r²SCAN run on Mg-Zn compound Mg5Zn (Amm2, #38) finished: avg. Bader charge (Zn) = -2.28 e
r²SCAN run on magnesium lanthanum indium nitride MgLa2InN (P4/mmm, #123) finished: atomic volume = 24.0 Å³ per atom